First-principles data

Task: estimate the r2SCAN+rVV10 result for Pb(111) on ZrN(001) (rock salt structure).
Answer: work of separation 1.25 J/m², work of adhesion (at most twice the metal's surface energy) 0.93 J/m² and contact angle 0 degrees

Task: estimate the r2SCAN+rVV10 result for Tc (0001) (P63/mmc)/NbSe2 (0001) (P63/mmc).
Answer: work of separation 2.02 J/m², shortest distance across 2.51 Å and contact potential -0.84 eV

Task: estimate the r2SCAN+rVV10 result for P21/c Bi2O3(10-1) on Fm-3m PbS(111).
Answer: work of separation 0.38 J/m², shortest distance across 2.38 Å and interface dipole -0.60 eV

Task: estimate the r2SCAN+rVV10 result for Cs (100) (Im-3m)/LaS (100) (Fm-3m).
Answer: work of separation 0.249 J/m², shortest distance across 3.48 Å and contact potential 0.0236 eV

Task: estimate the r2SCAN+rVV10 result for Ta (100) (Im-3m)/HfO2 (010) (Pbca) (remark: this method failed a lab check: work of separation).
Answer: work of separation 2.77 J/m²

Q: What does r2SCAN+rVV10 give for F-43m ScPtSb(110) on P-43m Cu3NbS4(110)?
A: The work of separation is 1.29 J/m², the shortest distance across is 2.40 Å and the interface dipole is -0.735 eV.

Q: What does r2SCAN+rVV10 give for V (100) (Im-3m)/Cr (100) (Im-3m)?
A: The work of separation is 5.54 J/m², the shortest distance across is 2.56 Å and the contact potential is 0.10 eV.

Task: estimate the r2SCAN+rVV10 result for Li (100) (Im-3m)/Tl (10-11) (P63/mmc), fit 4.
Answer: work of separation 1.18 J/m², shortest distance across 2.70 Å and contact potential -0.567 eV